1. Ba5Sr (space group Cmmm): DFT (r2SCAN) distance to the convex hull 5 meV per atom, cohesion energy 2.01 eV atom⁻¹, electronic density of states at the Fermi level N(EF) 0.78 per eV per atom, band-structure Sommerfeld coefficient γ_band 10.98 mJ/(mol K²), density 3.30 g/cm^3
2. CeRhSi3 (space group I4mm): DFT (r2SCAN) distance to the convex hull 0.0 meV per atom, cohesion energy 5.54 eV atom⁻¹, electronic density of states at the Fermi level N(EF) 0.41 per eV per atom, band-structure Sommerfeld coefficient γ_band 4.80 mJ/(mol K²), density 6.22 g/cm^3 [experiment: Sommerfeld coefficient = 110 mJ/(mol K²) (BaNiSn3 type, normal state)]
3. ErCuSb2 (space group P4/nmm): DFT (r2SCAN) (remark: 4f levels left out) distance to the convex hull 9 meV per atom, electronic density of states at the Fermi level N(EF) 0.29 per eV per atom, band-structure Sommerfeld coefficient γ_band 2.76 mJ/(mol K²), density 8.82 g/cm^3, DFT+SOC formation energy -0.660 eV atom⁻¹
4. LaTiGe (space group I4/mmm): DFT (r2SCAN) distance to the convex hull 10 meV per atom, cohesion energy 4.89 eV atom⁻¹, electronic density of states at the Fermi level N(EF) 0.48 per eV per atom, band-structure Sommerfeld coefficient γ_band 3.39 mJ/(mol K²), density 5.99 g/cm^3
5. Ba2GeN2 (space group Cmce): DFT (r2SCAN) distance to the convex hull 38 meV per atom, cohesion energy 4.20 eV atom⁻¹, electronic density of states at the Fermi level N(EF) 0.07 per eV per atom, band-structure Sommerfeld coefficient γ_band 0.85 mJ/(mol K²), density 5.56 g/cm^3
6. La3IrAg (space group Pnma): DFT (r2SCAN) distance to the convex hull 5 meV per atom, cohesion energy 4.88 eV atom⁻¹, electronic density of states at the Fermi level N(EF) 0.84 per eV per atom, band-structure Sommerfeld coefficient γ_band 9.90 mJ/(mol K²), density 8.01 g/cm^3, DFT+SOC formation energy -0.510 eV atom⁻¹
7. Ba4BiIr3O12 (space group C2/m): DFT (r2SCAN) distance to the convex hull 1 meV per atom, cohesion energy 5.17 eV atom⁻¹, electronic density of states at the Fermi level N(EF) 0.21 per eV per atom, band-structure Sommerfeld coefficient γ_band 10.0 mJ/(mol K²), density 8.43 g/cm^3, DFT+SOC formation energy -1.866 eV atom⁻¹
8. Y4AuSe2S (space group P2/m): DFT (r2SCAN) distance to the convex hull 30 meV per atom, cohesion energy 5.29 eV atom⁻¹, electronic density of states at the Fermi level N(EF) 0.54 per eV per atom, band-structure Sommerfeld coefficient γ_band 10.16 mJ/(mol K²), density 6.42 g/cm^3, DFT+SOC formation energy -1.823 eV atom⁻¹
9. Cu3MnS4 (space group I-42m): DFT (r2SCAN) distance to the convex hull 15 meV per atom, cohesion energy 3.83 eV atom⁻¹, electronic density of states at the Fermi level N(EF) 0.46 per eV per atom, band-structure Sommerfeld coefficient γ_band 8.64 mJ/(mol K²), density 4.35 g/cm^3
10. Y10Si3Se7 (space group C2/m): DFT (r2SCAN) distance to the convex hull 0.0 meV per atom, cohesion energy 5.43 eV atom⁻¹, electronic density of states at the Fermi level N(EF) 0.33 per eV per atom, band-structure Sommerfeld coefficient γ_band 15.4 mJ/(mol K²), density 5.19 g/cm^3
11. Sr2FeO3S (space group P4/nmm): DFT (r2SCAN) distance to the convex hull 155 meV per atom, cohesion energy 5.07 eV atom⁻¹, electronic density of states at the Fermi level N(EF) 0.11 per eV per atom, band-structure Sommerfeld coefficient γ_band 1.89 mJ/(mol K²), density 4.85 g/cm^3
12. VCr4Ir5 (space group P4/mmm): DFT (r2SCAN) distance to the convex hull 20 meV per atom, cohesion energy 5.73 eV atom⁻¹, electronic density of states at the Fermi level N(EF) 1.13 per eV per atom, band-structure Sommerfeld coefficient γ_band 26.5 mJ/(mol K²), density 14.86 g/cm^3, DFT+SOC formation energy -0.302 eV atom⁻¹
13. Zr4Ti3 (space group P63/m): DFT (r2SCAN) distance to the convex hull 49 meV per atom, cohesion energy 5.21 eV atom⁻¹, electronic density of states at the Fermi level N(EF) 0.97 per eV per atom, band-structure Sommerfeld coefficient γ_band 15.96 mJ/(mol K²), density 5.79 g/cm^3
14. CaAu4In2Al (space group R-3m): DFT (r2SCAN) distance to the convex hull 108 meV per atom, cohesion energy 3.46 eV atom⁻¹, electronic density of states at the Fermi level N(EF) 0.30 per eV per atom, band-structure Sommerfeld coefficient γ_band 5.60 mJ/(mol K²), density 10.82 g/cm^3, DFT+SOC formation energy -0.443 eV atom⁻¹
15. Sr3YIr8 (space group R3m): DFT (r2SCAN) distance to the convex hull 41 meV per atom, cohesion energy 6.00 eV atom⁻¹, electronic density of states at the Fermi level N(EF) 0.72 per eV per atom, band-structure Sommerfeld coefficient γ_band 20.3 mJ/(mol K²), density 13.97 g/cm^3, DFT+SOC formation energy -0.465 eV atom⁻¹
16. Sr3Zn2Ge3 (space group Cmcm): DFT (r2SCAN) distance to the convex hull 79 meV per atom, cohesion energy 3.07 eV atom⁻¹, electronic density of states at the Fermi level N(EF) 0.04 per eV per atom, band-structure Sommerfeld coefficient γ_band 0.80 mJ/(mol K²), density 5.23 g/cm^3
17. LaPt3Ge (space group P4mm): DFT (r2SCAN) distance to the convex hull 0.0 meV per atom, cohesion energy 5.99 eV atom⁻¹, electronic density of states at the Fermi level N(EF) 0.62 per eV per atom, band-structure Sommerfeld coefficient γ_band 7.25 mJ/(mol K²), density 13.67 g/cm^3, DFT+SOC formation energy -0.981 eV atom⁻¹
18. PdAu2Zn5 (space group I4/mmm): DFT (r2SCAN) distance to the convex hull 39 meV per atom, cohesion energy 2.55 eV atom⁻¹, electronic density of states at the Fermi level N(EF) 0.21 per eV per atom, band-structure Sommerfeld coefficient γ_band 3.92 mJ/(mol K²), density 11.6 g/cm^3, DFT+SOC formation energy -0.270 eV atom⁻¹
19. Sr4GaAs4 (space group P42/nmc): r²SCAN+rVV10 distance to the convex hull 56 meV per atom, cohesion energy 3.75 eV atom⁻¹, electronic density of states at the Fermi level N(EF) 0.52 per eV per atom, band-structure Sommerfeld coefficient γ_band 11.16 mJ/(mol K²), density 4.59 g/cm^3
20. Zr3SnB (space group Cmcm): DFT (r2SCAN) distance to the convex hull 29 meV per atom, cohesion energy 5.93 eV atom⁻¹, electronic density of states at the Fermi level N(EF) 0.52 per eV per atom, band-structure Sommerfeld coefficient γ_band 6.15 mJ/(mol K²), density 6.74 g/cm^3, DFT+SOC formation energy -0.630 eV atom⁻¹
21. MgTi2Pt9 (space group P4/mmm): DFT (r2SCAN) distance to the convex hull 0.0 meV per atom, cohesion energy 6.05 eV atom⁻¹, electronic density of states at the Fermi level N(EF) 0.55 per eV per atom, band-structure Sommerfeld coefficient γ_band 15.5 mJ/(mol K²), density 17.23 g/cm^3, DFT+SOC formation energy -0.844 eV atom⁻¹
22. NbVSi2As2 (space group P4mm): DFT (r2SCAN) distance to the convex hull 18 meV per atom, cohesion energy 4.90 eV atom⁻¹, electronic density of states at the Fermi level N(EF) 0.19 per eV per atom, band-structure Sommerfeld coefficient γ_band 2.76 mJ/(mol K²), density 6.36 g/cm^3
23. Ba2Mg3Zn4 (space group Cmce): DFT (r2SCAN) distance to the convex hull 99 meV per atom, cohesion energy 1.76 eV atom⁻¹, electronic density of states at the Fermi level N(EF) 0.54 per eV per atom, band-structure Sommerfeld coefficient γ_band 11.52 mJ/(mol K²), density 4.36 g/cm^3
24. WRhIr (space group P21/m): DFT (r2SCAN) distance to the convex hull 41 meV per atom, cohesion energy 7.12 eV atom⁻¹, electronic density of states at the Fermi level N(EF) 0.60 per eV per atom, band-structure Sommerfeld coefficient γ_band 4.23 mJ/(mol K²), density 18.34 g/cm^3, DFT+SOC formation energy -0.272 eV atom⁻¹
25. TiPt5As (space group P4/mmm): DFT (r2SCAN) distance to the convex hull 48 meV per atom, cohesion energy 5.77 eV atom⁻¹, electronic density of states at the Fermi level N(EF) 0.67 per eV per atom, band-structure Sommerfeld coefficient γ_band 11.13 mJ/(mol K²), density 16.33 g/cm^3, DFT+SOC formation energy -0.601 eV atom⁻¹
26. LiMgTl (space group P63/mmc): DFT (r2SCAN) distance to the convex hull 0.0 meV per atom, cohesion energy 2.00 eV atom⁻¹, electronic density of states at the Fermi level N(EF) 0.31 per eV per atom, band-structure Sommerfeld coefficient γ_band 2.19 mJ/(mol K²), density 6.35 g/cm^3, DFT+SOC formation energy -0.246 eV atom⁻¹
27. Nb14RhPt (space group Cmmm): DFT (r2SCAN) distance to the convex hull 35 meV per atom, cohesion energy 6.50 eV atom⁻¹, electronic density of states at the Fermi level N(EF) 0.82 per eV per atom, band-structure Sommerfeld coefficient γ_band 30.9 mJ/(mol K²), density 9.49 g/cm^3, DFT+SOC formation energy -0.179 eV atom⁻¹
28. ZrPdAl2 (space group Cmcm): DFT (r2SCAN) distance to the convex hull 35 meV per atom, cohesion energy 5.01 eV atom⁻¹, electronic density of states at the Fermi level N(EF) 0.36 per eV per atom, band-structure Sommerfeld coefficient γ_band 3.36 mJ/(mol K²), density 6.13 g/cm^3
29. BaPdAuBi2 (space group P21/m): r²SCAN+rVV10 distance to the convex hull 39 meV per atom, cohesion energy 3.75 eV atom⁻¹, electronic density of states at the Fermi level N(EF) 0.41 per eV per atom, band-structure Sommerfeld coefficient γ_band 4.90 mJ/(mol K²), density 10.44 g/cm^3, DFT+SOC formation energy -0.603 eV atom⁻¹
30. CaY3Pt4 (space group I4/mmm): DFT (r2SCAN) distance to the convex hull 51 meV per atom, cohesion energy 5.86 eV atom⁻¹, electronic density of states at the Fermi level N(EF) 0.45 per eV per atom, band-structure Sommerfeld coefficient γ_band 8.48 mJ/(mol K²), density 10.75 g/cm^3, DFT+SOC formation energy -1.165 eV atom⁻¹
31. In3Se (space group Cmmm): r²SCAN+rVV10 distance to the convex hull 76 meV per atom, cohesion energy 2.91 eV atom⁻¹, electronic density of states at the Fermi level N(EF) 0.38 per eV per atom, band-structure Sommerfeld coefficient γ_band 3.60 mJ/(mol K²), density 6.63 g/cm^3
32. CoNi4Rh2Ir (space group P2/m): DFT (r2SCAN) distance to the convex hull 52 meV per atom, cohesion energy 5.13 eV atom⁻¹, electronic density of states at the Fermi level N(EF) 0.95 per eV per atom, band-structure Sommerfeld coefficient γ_band 17.84 mJ/(mol K²), density 11.85 g/cm^3, DFT+SOC formation energy 0.032 eV atom⁻¹